DFT results

DFT-r2SCAN run on ordered Mg0.5Zn0.5Ag3 (P-6m2, no. 187) finished: width of the hyperbolic region = 0.00 eV, average interband ε₂ between 800 and 2500 nm = 24
r²SCAN+rVV10 run on ZnLa6N2 (I4/mmm, no. 139) finished: width of the hyperbolic region = 0.00 eV, average interband ε₂ between 800 and 2500 nm = 39
DFT-r2SCAN run on Ag2CuZr (Pmm2, no. 25) finished: width of the hyperbolic region = 0.00 eV, average interband ε₂ between 800 and 2500 nm = 55
DFT-r2SCAN run on In2IrMg8 (Immm, no. 71) finished: width of the hyperbolic region = 0.00 eV, average interband ε₂ between 800 and 2500 nm = 33
DFT-r2SCAN run on Fe3Ni4Zn (Pmmm) finished: width of the hyperbolic region = 0.00 eV, average interband ε₂ between 800 and 2500 nm = 34
DFT-r2SCAN run on Ta3Ca2Na2O10 (I4/mmm, no. 139) finished: width of the hyperbolic region = 1.24 eV, average interband ε₂ between 800 and 2500 nm = 1.1
DFT-r2SCAN run on La3Al (Pmmn) finished: width of the hyperbolic region = 0.00 eV, average interband ε₂ between 800 and 2500 nm = 49
r²SCAN+rVV10 run on ordered InTe0.5Se0.5 (I4_1/amd, no. 141) finished: width of the hyperbolic region = 0.01 eV, average interband ε₂ between 800 and 2500 nm = 11
DFT-r2SCAN run on CuRh4Zr5 (P4/mmm, no. 123) finished: width of the hyperbolic region = 0.00 eV, average interband ε₂ between 800 and 2500 nm = 40
DFT-r2SCAN run on Ga4Pt2PdSr (R-3m, no. 166) finished: width of the hyperbolic region = 0.00 eV, average interband ε₂ between 800 and 2500 nm = 37
DFT-r2SCAN run on Rh4YCaGe4 (P4/mmm, no. 123) finished: width of the hyperbolic region = 0.00 eV, average interband ε₂ between 800 and 2500 nm = 26
DFT-r2SCAN run on Ga4Zn2Ca (C2/m, no. 12) finished: width of the hyperbolic region = 0.00 eV, average interband ε₂ between 800 and 2500 nm = 44